Computed values

orthorhombic Sn3O2F2 [Fdd2] was studied in DFT-HSE06, where its computed least direct gap equals 2.67 eV and its computed band gap with spin-orbit coupling equals 1.72 eV. Within r2SCAN+rVV10, monoclinic Ti2NpNa3Te6 [C2/m] is found to have a nearest neighbours (Ti–Te) of 2.86 Å, a nearest neighbours (Na–Te) of 3.07 Å and a nearest neighbours (Np–Te) of 3.10 Å. Within DFT-r2SCAN, hexagonal CrSeS [P63mc] is found to have a mean spins with what they induce (Cr) of 1.48 μB. cubic BiPt6Sc12 [Im-3] was studied in DFT-r2SCAN, where its states at the Fermi level equals 0.55 per eV per atom. Within r2SCAN+U+rVV10 shifted to the HSE06 gap, trigonal WNaKCl6 [P-31c] is found to have a refractive index at long wavelengths of 1.82, an electronic permittivity of 3.30, a refractive index at 589 nm of 1.88, a birefringence at long wavelengths of 0.013, a birefringence at 589 nm of 0.003 and an onset of direct absorption at 1 per μm of 1.55 eV. triclinic Cs2(C6HO4Cl2)2(C6H2O4Cl2)·6H2O [P-1] was studied in r2SCAN+rVV10, where its volume equals 12 Å³ per atom. Within DFT-r2SCAN, orthorhombic Zn2AgHf [Cmcm] is found to have a colour CIELAB (L*) of 79, a colour CIELAB (a*) of -2, a colour CIELAB (b*) of 0.00 and a colour CIELAB (C*) of 2. tetragonal InBa2O3Br [P4/nmm] was studied in DFT-r2SCAN, where its computed band gap equals 2.5 eV. Within DFT-r2SCAN, orthorhombic calcium thiosilicate (Ca2SiS4) [Pnma] is found to have an elastic constant (C44) of 25.6 GPa, an elastic constant (C55) of 24.3 GPa and an elastic constant (C66) of 18.5 GPa. tetragonal ZnCdMg2O4 [I-42m] was studied in DFT-r2SCAN, where its strongest Raman line equals 485 cm-1, its strongest Raman line percent of area equals 53, its strongest Raman line efficiency equals 86 ×10⁻⁹ per cm per sr, its total Raman efficiency equals 160 ×10⁻⁹ per cm per sr and its mean electronic permittivity equals 3.69. tetragonal zinc orthosilicate (Zn2SiO4) [I-42m] was studied in DFT-r2SCAN, where its density equals 4.31 g/cm³, its energy above competing phases equals 30 meV/atom and its cohesive energy equals 4.94 eV/atom. As measured, Zn2SiO4 (willemite, R-3) has a density of 3.9 g/cm³. Within r2SCAN+U, monoclinic PdMnLi4O6 [C2] is found to have an electrons per atom (filled shells, Mn 3d) of 4.8, a band centre from the valence band top (filled shells, Mn 3d) of -3.92 eV, an electrons per atom (filled shells, Pd 4d) of 7.9, a band centre from the valence band top (filled shells, Pd 4d) of -3.72 eV, an electrons per atom (filled shells, O 2p) of 5.1 and a band centre from the valence band top (filled shells, O 2p) of -2.72 eV. Within DFT-r2SCAN, the (110) surface of Mg2InSbN4 [Pmn21] (ending in InN over MgN) is found to have a surface energy of 1.4 J/m². Rh7SnBi2Te2 [C2/m] was studied in DFT-r2SCAN, where its electrons per atom (filled shells, Bi 6s) equals 1.8, its band centre from the Fermi level (filled shells, Bi 6s) equals -11.14 eV, its electrons per atom (filled shells, Bi 6p) equals 3.0, its band centre from the Fermi level (filled shells, Bi 6p) equals -3.28 eV, its electrons per atom (filled shells, Te 5s) equals 1.7 and its band centre from the Fermi level (filled shells, Te 5s) equals -12.35 eV. Within LAK, monoclinic Ni3PdTi2HfP4 [Pm] is found to have a density of states within about 0.4 eV of the Fermi level of 0.320 states/eV per atom. Within r2SCAN with HSE06 band edges, a Ti dopant on a Ta site in wolframite-type gallium orthotantalate [P2/c] (growth conditions most conducive to defect formation) (remark: further charges may be stable) is found to have a formation energy with Fermi level at valence band top (charge +1) of 1.10 eV, a formation energy with Fermi level at valence band top (charge 0) of 1.80 eV, a formation energy with Fermi level at valence band top (charge -1) of 2.95 eV and a formation energy with Fermi level at valence band top (charge -2) of 7.94 eV.